crystal & space group & functional & cell volume [Å³] & number of atoms in the cell & volume per atom [Å³] \\
\hline
KMgSb & P4/nmm & DFT (LDA) & 177.9 & 6 & 29.65 \\